{"compound": "Ag2F5", "space_group": "P-1", "system": "inner-shell 3d electrons of Ag atoms, reference: silver, in space group 225", "method": "r2SCAN", "core-level shift in the initial-state approximation [eV]": -1.10}
{"compound": "ZrCuSiAs-type LaZnAsO", "space_group": "P4/nmm", "system": "La 3d core level, reference: fcc lanthanum, in space group 225", "method": "r2SCAN", "core-level shift in the initial-state approximation [eV]": -1.16}
{"compound": "NiLa2O4", "space_group": "I4/mmm", "system": "inner-shell 3d electrons of La atoms, reference: fcc lanthanum, in space group 225", "method": "r2SCAN", "core-level shift in the initial-state approximation [eV]": -1.29}